Computed values

crystal  symmetry  functional  result
GaCrNbC  P-3m1  DFT-r2SCAN  interband ε2 (0.5 eV) 39; interband ε2 (0.75 eV) 50; interband ε2 (1 eV) 31; interband ε2 (1.25 eV) 37; interband ε2 (1.5 eV) 24; interband ε2 (2 eV) 21
GaAgBa₂  P4/mmm  DFT-r2SCAN  interband ε2 (3 eV) 6.6; interband ε2 (5 eV) 4.3